First-principles data

According to DFT (r2SCAN), trigonal Y2O2(O2) in P-3m1, No. 164 has a formation energy of -3.1 eV/atom.
At the r2SCAN with HSE06 band edges level, a Ge antisite on the S site in orthorhombic Mg2GeS4 in Pnma, No. 62 (Wyckoff 8d, x = 0.17, y = 0.52, z = 0.25) shows a zero phonon line (hole capture at charge 0) of 1.90 eV, a relaxation energy (hole capture at charge 0) of 0.95 eV, a mean phonon energy (hole capture at charge 0) of 20 meV, a lower bound on the Huang Rhys factor (hole capture at charge 0) of 48.0, a classical barrier to nonradiative capture (hole capture at charge 0) of 0.24 eV and an emission peak if radiative (hole capture at charge 0) of 0.96 eV.
At the hybrid DFT (HSE06) level, tetragonal ordered In0.5Ga0.5BN2 in I-42m, No. 121 shows a bulk modulus of 250 GPa.
According to DFT (r2SCAN), orthorhombic LaBi2RuO8 in Cmmm, No. 65 has a states at the Fermi level of 0.27 per eV per atom.
According to r2SCAN+rVV10, the tetragonal HfO2(100)/rhombohedral ZnTiO3(10-14) interface has a work of separation of 2.07 J/m², a shortest distance across of 1.88 Å and an interface dipole of -1.17 eV.
At the r2SCAN+rVV10 with HSE06 band edges level, Zn on Cd's site in Cd3ZnSe4 in P-43m (in the growth that favours it most) shows a formation energy with Fermi level at valence band top (charge 0) of 0.04 eV.
According to r2SCAN+rVV10, rhombohedral La2BiTe in R-3m, No. 166 has a band centre from the Fermi level (filled shells, Bi 6p) of -2.37 eV, an electrons per atom (filled shells, Te 5s) of 1.6, a band centre from the Fermi level (filled shells, Te 5s) of -12.17 eV, an electrons per atom (filled shells, Te 5p) of 4.4 and a band centre from the Fermi level (filled shells, Te 5p) of -3.96 eV.
According to r2SCAN+rVV10, triclinic C12H22Se2Si2 in P-1, No. 2 has an electrons per atom (filled shells, Si 3p) of 2.0, an electrons per atom (filled shells, C 2p) of 3.4, an electrons per atom (filled shells, H 1s) of 0.6, a band centre from the valence band top (filled shells, H 1s) of -4.70 eV, an electrons per atom (filled shells, Se 4p) of 4.3 and a band centre from the valence band top (filled shells, Se 4p) of -1.65 eV.
According to DFT (r2SCAN), hexagonal BaPt4In6 in P-6m2, No. 187 has a width of hyperbolic range of 0.00 eV and a mean interband ε2 from 800 to 2500 nm of 49.
According to r2SCAN+rVV10, tetragonal CdGeBi2 in I-42d, No. 122 has a band centre from the Fermi level (filled shells, Bi 6s) of -11.13 eV, an electrons per atom (filled shells, Bi 6p) of 3.6 and a band centre from the Fermi level (filled shells, Bi 6p) of -2.55 eV.
At the r2SCAN+rVV10 level, the hexagonal GaS(0001)/orthorhombic PdF4(100) interface shows a work of separation of 0.50 J/m² and a shortest distance across of 2.62 Å.
According to MN15-L, monoclinic Ti2SnS4Te2 in Cm, No. 8 has a density of states within about 0.2 eV of the Fermi level of 0.223 states/eV per atom.
According to DFT (r2SCAN), orthorhombic YbNiIn2 in Cmcm, No. 63 has an electrons per atom (filled shells, In 5s) of 1.0, a band centre from the Fermi level (filled shells, In 5s) of -5.98 eV, an electrons per atom (filled shells, In 5p) of 2.2 and a band centre from the Fermi level (filled shells, In 5p) of -2.89 eV.
At the hybrid DFT (HSE06) level, monoclinic Ca2Ta2O7 (calcium pyrotantalate) in C2, No. 5 shows a formation energy of -3.1 eV/atom.
At the r2SCAN with HSE06 band edges level, a Mg atom occupying a La lattice site in trigonal LaPdSbO6 in P312, No. 149 (in equilibrium with the host's decomposition products) (remark: further charges may be stable) shows a formation energy with Fermi level in mid gap of 2.42 eV.
At the r2SCAN with HSE06's shift level, amorphous Hf65Al22Si13 oxide (remark: a learned potential made the glass) shows a computed Tauc gap of 5.715 eV and a refractive index at 633 nm of 1.943.
According to DFT (r2SCAN), orthorhombic Sc4GaGeN in Cmcm, No. 63 has a colour CIELAB (L*) of 72, a colour CIELAB (a*) of 3, a colour CIELAB (b*) of 2 and a colour CIELAB (C*) of 4.
According to DFT (r2SCAN), a pair made of an Al substitutional and C in an interstitial position in Si (silicon) (remark: Al_Si–C_i(+1) can rearrange into a lower defect; Al_Si–C_i can rearrange into a lower defect) has a transition level above valence band (+1/0) of 0.01 eV.
According to r2SCAN shifted to the HSE06 gap, monoclinic KInF3 in C2/m, No. 12 has an onset of direct absorption at 1 per μm of 4.43 eV, a computed onset above band gap of 0.55 eV, an onset of direct absorption at 10 per μm of 4.47 eV, a direct absorption at 589 nm of 0.00 per μm and an efficiency of an ideal solar cell 0.5 μm thick by direct absorption of 0.0 %.
At the r2SCAN+rVV10 level, orthorhombic TaC2H6TeCl5 in Cmc2_1, No. 36 shows a band centre from the valence band top (filled shells, Te 5s) of -10.18 eV, an electrons per atom (filled shells, Te 5p) of 3.7, a band centre from the valence band top (filled shells, Te 5p) of -2.01 eV, an electrons per atom (filled shells, Cl 3p) of 5.3 and a band centre from the valence band top (filled shells, Cl 3p) of -2.89 eV.
At the DFT (r2SCAN) level, hexagonal Y3Pd2Zn3 in P-62m, No. 189 shows a mean Bader basin volume (Y) of 16.1 Å³, a mean Bader basin volume (Pd) of 25.3 Å³ and a mean Bader basin volume (Zn) of 22.9 Å³.
According to hybrid DFT (HSE06), β-MgC2O4·2H2O in Fddd, No. 70 has an electronic permittivity of 2.22, a refractive index of 1.49, a birefringence of 0.189, a reflectance below the gap of 0.039 and an electronic polarisability of 8.70 Å³ per formula unit.
According to DFT (r2SCAN), cubic Ba2NiCuZn6 in Fm-3m, No. 225 has a states at the Fermi level per eV per atom of its element (Ba 5d) of 1.68, a states at the Fermi level per eV per atom of its element (Ni 3d) of 0.53, a states at the Fermi level per eV per atom of its element (Cu 3d) of 0.088 and a states at the Fermi level per eV per atom of its element (Zn 3d) of 0.009.
According to r2SCAN+rVV10, monoclinic ordered Ba0.2Ca0.8Te in C2/m, No. 12 has a rms displacement at 298 K (Ba, a) of 0.106 Å, a rms displacement at 298 K (Ba, b) of 0.103 Å, a rms displacement at 298 K (Ba, c) of 0.105 Å, a rms displacement at 298 K (Ca, a) of 0.112 Å, a rms displacement at 298 K (Ca, b) of 0.112 Å and a rms displacement at 298 K (Ca, c) of 0.112 Å.
According to DFT (r2SCAN), a neutral Se vacancy in InGaSiTeSe in P3m1 (Se-rich) has a formation energy of 2.5 eV.
At the DFT (r2SCAN) level, tetragonal La3MgSn12 in P4/mmm, No. 123 shows an elastic constant (C11) of 74.8 GPa, an elastic constant (C12) of 48.4 GPa, an elastic constant (C13) of 49.0 GPa, an elastic constant (C33) of 70.2 GPa, an elastic constant (C44) of 14.2 GPa and an elastic constant (C66) of 31.8 GPa.
At the MACE-MPA-0 (machine-learned potential) level, rhombohedral EuIrGe2 in R-3m, No. 166 shows a bulk modulus of 74 GPa.
At the hybrid DFT (HSE06) level, GeSi7C8 in P-4m2 (on the lattice of SnSi7C8) shows a computed smallest direct gap of 2.259 eV.
At the HSE06 + spin-orbit coupling level, p-type transport in 1T-hafnium disulphide in P-3m1, No. 164 shows a highest power factor over relaxation time (300 K) of 11 ×10¹⁰ W/(m K² s), a highest power factor over relaxation time (600 K) of 29 ×10¹⁰ W/(m K² s) and a highest power factor over relaxation time (900 K) of 54 ×10¹⁰ W/(m K² s).
According to DFT (r2SCAN), a trigonal MnPt2Se6(0001) slab in P-31m, No. 162 has a surface ionization energy of 5.6 eV.
At the DFT (r2SCAN) level, a beta′-NbRu(001) slab (half a layer of Ru termination above Nb) shows a work function of 3.9 eV.
At the DFT (r2SCAN) level, cubic Sc2Ru6BC in Fm-3m, No. 225 shows an electrons per atom (filled shells, C 2p) of 3.1 and a band centre from the Fermi level (filled shells, C 2p) of -5.42 eV.